Computed values

When Y6Rh2AsTe3 in C2/m is calculated with r2SCAN+rVV10, the plasma frequency is 2.34 eV, the rms Fermi velocity is 3.13 ×10⁵ m/s, the resistivity times mean free path is 29.6 ×10⁻¹⁶ Ω m², the lowest plasma frequency is 2.21 eV, the highest plasma frequency is 2.57 eV and the resistivity times mean free path along best axis is 25.4 ×10⁻¹⁶ Ω m².